Computed values

[r2SCAN+rVV10] melt-quenched amorphous Se-As (42 at.% As, balance Se) (remark: a learned potential made the glass): density = 4.447 g/cc, Young's modulus = 15.371 GPa, average coordination number = 2.420, average bond length d_avg = 2.430 angstrom, formation energy = -0.040 eV per atom